{"formula": "AgGa3Al12", "sg": "P4/mmm, no. 123", "xc": "r²SCAN", "remark": "elastically unstable", "density [g/cm³]": 3.98}
{"formula": "Mg2CdZnS4", "sg": "I-42m, no. 121", "xc": "r²SCAN", "remark": "signs depend on the cell's orientation", "second-harmonic coefficient (d14) [pm/V]": -5.26}